We ran r²SCAN+rVV10 shifted to the HSE06 gap on Nd2TeS2 (space group P-3m1) and found that its long-wavelength index of refraction is 2.63, its ε∞ is 6.91, its index of refraction n for 589 nm light is 2.84, its optical birefringence (λ → ∞) is 0.042, its birefringence value (Δn) at λ = 589 nm is 0.066 and its direct absorption edge (α = 1 μm⁻¹) is 2.89 eV.
When Zn2MgTeO6 (space group C2/c) is calculated with r²SCAN shifted to the HSE06 gap, the long-wavelength index of refraction is 1.81, the ε∞ is 3.27, the index of refraction n for 589 nm light is 1.84, the optical birefringence (λ → ∞) is 0.052, the birefringence value (Δn) at λ = 589 nm is 0.056 and the Abbe value is 32.
When C17H20Br2O (space group P21) is calculated with r²SCAN+rVV10 shifted to the HSE06 gap, the long-wavelength index of refraction is 1.73, the ε∞ is 2.99, the index of refraction n for 589 nm light is 1.76, the optical birefringence (λ → ∞) is 0.140, the birefringence value (Δn) at λ = 589 nm is 0.157 and the Abbe value is 32.
We ran r²SCAN+rVV10 shifted to the HSE06 gap on C14H14Cl2CuN2 (space group P-1) and found that its long-wavelength index of refraction is 1.89, its ε∞ is 3.56, its index of refraction n for 589 nm light is 2.01, its optical birefringence (λ → ∞) is 0.544, its birefringence value (Δn) at λ = 589 nm is 0.727 and its direct absorption edge (α = 1 μm⁻¹) is 2.45 eV.
When RuLa2LiO6 (space group P21/c) is calculated with r²SCAN shifted to the HSE06 gap, the long-wavelength index of refraction is 2.31, the ε∞ is 5.33, the index of refraction n for 589 nm light is 2.44, the optical birefringence (λ → ∞) is 0.040, the birefringence value (Δn) at λ = 589 nm is 0.067 and the direct absorption edge (α = 1 μm⁻¹) is 2.82 eV.
When SrSe (space group P63/mmc) is calculated with r²SCAN+rVV10 shifted to the HSE06 gap, the long-wavelength index of refraction is 2.16, the ε∞ is 4.67, the index of refraction n for 589 nm light is 2.26, the optical birefringence (λ → ∞) is 0.037, the birefringence value (Δn) at λ = 589 nm is 0.037 and the Abbe value is 16. In experiments on SrSe (Fm-3m), the refractive index is 2.22 (at 589 nm). In experiments on SrSe (rock-salt, Fm-3m), the electronic permittivity is 4.9.
We ran r²SCAN shifted to the HSE06 gap on InAsO4 (space group I41/amd) and found that its long-wavelength index of refraction is 1.86, its ε∞ is 3.48, its index of refraction n for 589 nm light is 1.90, its optical birefringence (λ → ∞) is 0.108, its birefringence value (Δn) at λ = 589 nm is 0.112 and its Abbe value is 39.
When C21H19N3O4 (space group P1) is calculated with r²SCAN+rVV10 shifted to the HSE06 gap, the long-wavelength index of refraction is 1.79, the ε∞ is 3.20, the index of refraction n for 589 nm light is 1.84, the optical birefringence (λ → ∞) is 0.356, the birefringence value (Δn) at λ = 589 nm is 0.411 and the Abbe value is 19.
We ran r²SCAN+rVV10 shifted to the HSE06 gap on Rb2KGaCl6 (space group P-3m1) and found that its long-wavelength index of refraction is 1.60, its ε∞ is 2.57, its index of refraction n for 589 nm light is 1.62, its optical birefringence (λ → ∞) is 0.003, its birefringence value (Δn) at λ = 589 nm is 0.003 and its Abbe value is 42.
We ran r²SCAN shifted to the HSE06 gap on Lu4Sr3O9 (space group R3) and found that its long-wavelength index of refraction is 1.89, its ε∞ is 3.58, its index of refraction n for 589 nm light is 1.92, its optical birefringence (λ → ∞) is 0.017, its birefringence value (Δn) at λ = 589 nm is 0.020 and its Abbe value is 43.
We ran r²SCAN+rVV10 shifted to the HSE06 gap on SrNa2Br2Cl2 (space group C2/m) and found that its long-wavelength index of refraction is 1.66, its ε∞ is 2.75, its index of refraction n for 589 nm light is 1.68, its optical birefringence (λ → ∞) is 0.036, its birefringence value (Δn) at λ = 589 nm is 0.039 and its Abbe value is 39.
When Pb2Rb3Br2Cl5 (space group I4/mmm) is calculated with r²SCAN shifted to the HSE06 gap with spin–orbit coupling, the long-wavelength index of refraction is 1.90, the ε∞ is 3.61, the index of refraction n for 589 nm light is 2.08, the optical birefringence (λ → ∞) is 0.009, the birefringence value (Δn) at λ = 589 nm is 0.057 and the direct absorption edge (α = 1 μm⁻¹) is 2.02 eV.
We ran r²SCAN+rVV10 shifted to the HSE06 gap on CePbK2S4 (space group P2/m) and found that its long-wavelength index of refraction is 2.43, its ε∞ is 5.93, its index of refraction n for 589 nm light is 2.88, its optical birefringence (λ → ∞) is 0.362, its birefringence value (Δn) at λ = 589 nm is 0.949 and its direct absorption edge (α = 1 μm⁻¹) is 1.76 eV.
When Rb2TlTaO4 (space group I-4) is calculated with r²SCAN shifted to the HSE06 gap, the long-wavelength index of refraction is 1.83, the ε∞ is 3.34, the index of refraction n for 589 nm light is 1.87, the optical birefringence (λ → ∞) is 0.015, the birefringence value (Δn) at λ = 589 nm is 0.007 and the Abbe value is 24.
When Fe2Cs3F9 (space group P63/mmc) is calculated with r²SCAN+U shifted to the HSE06 gap, the long-wavelength index of refraction is 1.53, the ε∞ is 2.34, the index of refraction n for 589 nm light is 1.54, the optical birefringence (λ → ∞) is 0.014, the birefringence value (Δn) at λ = 589 nm is 0.015 and the Abbe value is 57.
We ran r²SCAN+U shifted to the HSE06 gap on lithium nickel oxide (space group P21/c) and found that its long-wavelength index of refraction is 2.42, its ε∞ is 5.85, its index of refraction n for 589 nm light is 2.69, its optical birefringence (λ → ∞) is 0.330, its birefringence value (Δn) at λ = 589 nm is 0.410 and its direct absorption edge (α = 1 μm⁻¹) is 2.62 eV.
We ran r²SCAN shifted to the HSE06 gap on BeCs2GeO4 (space group Fddd) and found that its long-wavelength index of refraction is 1.66, its ε∞ is 2.74, its index of refraction n for 589 nm light is 1.67, its optical birefringence (λ → ∞) is 0.042, its birefringence value (Δn) at λ = 589 nm is 0.043 and its Abbe value is 53.
We ran r²SCAN+U+rVV10 shifted to the HSE06 gap on Fe2AgKCl8 (space group P-3m1) and found that its long-wavelength index of refraction is 1.77, its ε∞ is 3.14, its index of refraction n for 589 nm light is 1.86, its optical birefringence (λ → ∞) is 0.011, its birefringence value (Δn) at λ = 589 nm is 0.027 and its Abbe value is 9.9.
We ran r²SCAN shifted to the HSE06 gap on MgGa2SiN4 (space group I-42m) and found that its long-wavelength index of refraction is 2.11, its ε∞ is 4.45, its index of refraction n for 589 nm light is 2.16, its optical birefringence (λ → ∞) is 0.018, its birefringence value (Δn) at λ = 589 nm is 0.021 and its Abbe value is 34.
When RbSnO(AsO4) (space group Pna21) is calculated with r²SCAN shifted to the HSE06 gap, the long-wavelength index of refraction is 1.70, the ε∞ is 2.90, the index of refraction n for 589 nm light is 1.72, the optical birefringence (λ → ∞) is 0.002, the birefringence value (Δn) at λ = 589 nm is 0.001 and the Abbe value is 45.
We ran r²SCAN+rVV10 shifted to the HSE06 gap on LiTlThSe3 (space group Cmcm) and found that its long-wavelength index of refraction is 2.62, its ε∞ is 6.86, its index of refraction n for 589 nm light is 2.85, its optical birefringence (λ → ∞) is 0.134, its birefringence value (Δn) at λ = 589 nm is 0.174 and its Abbe value is 8.7.
We ran r²SCAN+rVV10 shifted to the HSE06 gap on gallium antimonide (space group R-3m) and found that its long-wavelength index of refraction is 3.94, its ε∞ is 15.6, its index of refraction n for 589 nm light is 4.71, its optical birefringence (λ → ∞) is 0.428, its birefringence value (Δn) at λ = 589 nm is 0.422 and its direct absorption edge (α = 1 μm⁻¹) is 0.88 eV. Experiment gives GaSb (cubic, F-43m) an electronic permittivity of 14.44 (298 K). Experiment gives GaSb (zincblende, F-43m) a refractive index of 3.74.
We ran r²SCAN+rVV10 shifted to the HSE06 gap on Tl3PbI5 (space group P212121) and found that its long-wavelength index of refraction is 2.55, its ε∞ is 6.50, its index of refraction n for 589 nm light is 2.77, its optical birefringence (λ → ∞) is 0.025, its birefringence value (Δn) at λ = 589 nm is 0.037 and its Abbe value is 8.7.
When LiUO2(AsO4)·4H2O (space group P4/n) is calculated with r²SCAN shifted to the HSE06 gap with spin–orbit coupling, the long-wavelength index of refraction is 1.61, the ε∞ is 2.59, the index of refraction n for 589 nm light is 1.62, the optical birefringence (λ → ∞) is 0.088, the birefringence value (Δn) at λ = 589 nm is 0.087 and the Abbe value is 53.